Simulation summary

Formula  Space group  Case  Theory  Result
SrCd5Bi4  P-3m1  -  vdW-DF-cx  D(E) averaged from about 0.2 eV below to about 0.2 eV above E_F 0.272 states/eV per atom
W2N  #162  lattice fixed to that of Cr2N  LDA+SOC  D(E) averaged from about 0.2 eV below to about 0.2 eV above E_F 0.409 states/eV per atom
V2Fe3Al  P4/mmm  -  WC  D(E) averaged from about 0.2 eV below to about 0.2 eV above E_F 0.849 states/eV per atom; spin polarisation near the Fermi level 52.43 %; maximum local spin moment 0.888 μ_B; MAE (positive for easy axis) -0.002 meV/atom; magnetocrystalline anisotropy constant K (K > 0 for an easy axis) -0.035 MJ/m³; orbital part of the moment on the most strongly magnetic element 0.006 μ_B
AgAl3  P63/mmc  -  WC  D(E) averaged from about 0.2 eV below to about 0.2 eV above E_F 0.446 states/eV per atom
Ag4FeSc5  #123  -  r2SCAN-L  D(E) averaged from about 0.2 eV below to about 0.2 eV above E_F 0.799 states/eV per atom
WTa4C5  #12  (100) surface, thickness t = 9.0 Å  HSE06  D(E) averaged from about 0.2 eV below to about 0.2 eV above E_F 0.295 states/eV per atom